{"formula": "Sr2HfSnO6", "sg": "P4/m", "xc": "SevenNet-l3i5 (machine-learned potential)", "volume of the unit cell (10 atoms) [Å³]": 138.7, "volume per atom [Å³]": 13.87}
{"formula": "TaMn4Cu27", "sg": "R3m", "xc": "DFT (r2SCAN)", "unit cell volume (hexagonal axes, Z = 6) [Å³]": 2304}
{"formula": "Sr2NBr", "sg": "P-3m1", "xc": "r2SCAN+rVV10", "cell volume V [Å³]": 96.08, "number of formula units Z": 1, "volume per atom [Å³]": 24.02}
{"formula": "Au2ZnSnSe3S", "sg": "Cm", "xc": "hybrid DFT (HSE06)", "conventional cell volume (Z = 2) [Å³]": 405.1}
{"formula": "CsPt2Ga", "sg": "I-42d", "xc": "DFT (PBE)", "unit-cell volume (Z = 4) [Å³]": 464.3}
{"formula": "wurtzite InAs", "sg": "P63mc", "xc": "DFT (PBEsol)", "volume of the unit cell [Å³]": 113.0, "number of formula units Z": 2}
{"formula": "HfS2", "sg": "Pa-3", "xc": "r2SCAN+D3(BJ)", "cell volume V [Å³]": 244.8, "number of atoms in the cell": 12, "volume per atom [Å³]": 20.40}
{"formula": "ZnTa2O6", "sg": "C2/m", "xc": "DFT (PBEsol)", "unit-cell volume (18 atoms) [Å³]": 219.1}
{"formula": "LiBC", "sg": "P-6m2", "xc": "DFT (r2SCAN)", "cell volume [Å³]": 23.13, "number of formula units Z": 1}
{"formula": "NaCl-type AgI", "xc": "revPBE+D3(BJ)", "cell volume V (8 atoms) [Å³]": 214.5, "volume per atom [Å³]": 26.81}
{"formula": "AgBr", "sg": "P6_3/mmc", "xc": "DFT (r2SCAN)", "unit cell volume [Å³]": 97.60, "number of atoms in the cell": 4, "volume per atom [Å³]": 24.40}
{"formula": "chalcopyrite ZnGeSb2", "xc": "HSEsol", "cell volume (16 atoms) [Å³]": 443.5}